Task: estimate the r2SCAN result for monoclinic Ag2HgSnSe2Te2 [C2, no. 5].
Answer: bulk modulus 42 GPa

Q: What does r2SCAN give for CrCo14Ni [P4/mmm]?
A: The mean Bader charge (Cr) is 0.71 e, the mean Bader charge (Co) is -0.04 e and the mean Bader charge (Ni) is -0.17 e.

Q: What does r2SCAN give for trigonal ordered Ta0.5Nb0.5W2 [P-3m1, no. 164]?
A: The shear modulus is 110 GPa, the Young's modulus is 291 GPa, the Poisson ratio is 0.32, the density is 17 g/cm³, the hydrostatic bulk modulus is 274 GPa and the universal anisotropy index is 0.16.

Q: What does r2SCAN+rVV10 give for orthorhombic K2NaScBi2 [Ibam, no. 72]?
A: The nearest neighbours (Sc–Bi) is 2.94 Å, the nearest neighbours (Na–Bi) is 3.21 Å and the nearest neighbours (K–Bi) is 3.60 Å.

Task: estimate the r2SCAN result for TiMn6Al5 [Immm].
Answer: shear modulus 57 GPa

Task: estimate the r2SCAN+U+rVV10 result for orthorhombic Rb2VIBr5 [Imm2, no. 44].
Answer: Curie temperature 2.7 K, mean field temperature 3.5 K, Curie Weiss temperature 3.5 K, magnon bandwidth 3.7 meV, spin wave stiffness 16 meV Å² and exchange stiffness 0.02 pJ/m

Q: What does r2SCAN give for tetragonal NbO(AsO4) [P4/n, no. 85] (300 K)?
A: The median free path (heat carriers) is 35 nm, the median speed (heat carriers) is 3.1 km/s and the median lifetime (heat carriers) is 12 ps.

Task: estimate the r2SCAN result for tetragonal YPd5Sb [P4/mmm, no. 123].
Answer: states at Fermi level with spin-orbit coupling 0.23 per eV per atom

Q: What does r2SCAN+U give for tetragonal YbFeO4 [I41/amd, no. 141]?
A: The sizes of spin moments (with spin-orbit coupling, Yb) is 0.80 μB, the sizes of spin moments (with spin-orbit coupling, Fe) is 2.48 μB and the net spin moment (with spin-orbit coupling) is 2.12 μB per formula unit.

Q: What does r2SCAN+rVV10 give for monoclinic Cs2TlPbBr6 [P21/c, no. 14]?
A: The plasma frequency is 1.99 eV, the rms Fermi velocity is 4.50 ×10⁵ m/s, the resistivity times mean free path is 59.3 ×10⁻¹⁶ Ω m², the lowest plasma frequency is 1.80 eV, the highest plasma frequency is 2.29 eV and the resistivity times mean free path along best axis is 45.7 ×10⁻¹⁶ Ω m².

Q: What does r2SCAN with HSE06 band edges give for a silicon monovacancy in monoclinic SrTiSiO5 [C2/c, no. 15] (at the chemical potential limit most favorable to the defect)?
A: The formation energy with Fermi level at valence band top (charge +4) is -1.40 eV, the formation energy with Fermi level at valence band top (charge +3) is -0.39 eV, the formation energy with Fermi level at valence band top (charge +2) is 1.20 eV, the formation energy with Fermi level at valence band top (charge +1) is 2.99 eV, the formation energy with Fermi level at valence band top (charge 0) is 5.25 eV and the formation energy with Fermi level at valence band top (charge -1) is 7.36 eV.

Q: What does r2SCAN give for monoclinic K14In4O13 [P21/c, no. 14]?
A: The electrons per atom (filled shells, O 2p) is 5.2 and the band centre from the valence band top (filled shells, O 2p) is -0.76 eV.